DFT results

compound	space group	case	method	remark	electron effective mass [m_0]	observed
ceria (CeO2)	Fm-3m	+0.75% biaxial strain in the (001) plane	WC	doubtful	3.35	-
SnS	Pnma	-	r2SCAN	-	0.21	electron mass 0.45 m_e (orthorhombic, density-of-states)
matlockite-type BaClF	-	-	r2SCAN	-	0.55	-
KSe$_2$Y	R$\bar{3}$m	keeping the KYS$_2$ lattice	r2SCAN	-	0.46	-
hexagonal Li3P	P63/mmc	-	TASK	-	0.32	-
MgMnBr5	P1	-	r²SCAN+rVV10	-	2.94	-
CO$_2$ phase V	-	-	rev-vdW-DF2	doubtful	1.33	-
ordered Sn$_{0.5}$Ge$_{0.5}$TiO$_4$	Pmmm	uniaxially strained by -0.8% along [001]	PBE	-	0.48	-
ClCoS	Pmmn	-	r²SCAN+rVV10	-	0.55	-
cassiterite (O$_2$Sn)	-	(001) plane strained biaxially by +0.75%	LDA	-	0.18	unstrained O2Sn (P42/mnm): electron mass 0.3 m_e (density-of-states)
ordered AlAs$_{0.25}$P$_{0.75}$	P$\bar{4}$3m	-	r2SCAN	-	0.30	-
ZnGeN2	R-3m	-2.4% biaxial strain in the (0001) plane	mBJ	-	0.37	-